| Compound | Symmetry | Functional | Magnetic moment per formula unit [μB] |
|---|---|---|---|
| cristobalite-type BPO4 | I-4 | r²SCAN | 0.00 |
| Sc3AsTe2 | C2/m | r²SCAN | 0.00 |